Calculated properties

tetragonal CdSrCs2Sb2 [No. 115] by LDA (VWN) → calculated bandgap 0.47 eV
A15 Ti3Ir [Pm-3n] by HSE12s → calculated bandgap 0.00 eV [expt.: band gap = 0 eV (A15, a metal, no gap)]
cubic Mg4Se3O [No. 215] by DFT-r2SCAN → calculated bandgap 1.59 eV
triclinic BiSnMg2 [No. 1] by DFT-HSE06 → calculated bandgap 0.00 eV